| crystal | symmetry | method | spin polarisation of the current, negative for the minority spin [%] | lowest plasma frequency of any direction [eV] | highest plasma frequency of any direction [eV] | resistivity times mean free path [10⁻¹⁶ Ω m²] | resistivity times mean free path, along the best axis [10⁻¹⁶ Ω m²] | resistivity times mean free path, along the worst axis [10⁻¹⁶ Ω m²] |
|---|---|---|---|---|---|---|---|---|
| Ru3Mo | P63/mmc | DFT (r2SCAN) | 0.00 | 4.99 | 6.81 | 6.9 | 4.7 | 9.1 |
| Sc3BSb | Pm-3m | DFT (r2SCAN) | 0.00 | 3.01 | 3.01 | 20.4 | 20.4 | 20.4 |
| Ni2MoTa3 | Fmm2 | DFT (r2SCAN) | 0.00 | 3.06 | 3.69 | 13.8 | 12.3 | 15.4 |
| Al2GaC | R-3m | DFT (r2SCAN) | 0.00 | 1.23 | 6.12 | 23.1 | 15.7 | 350.2 |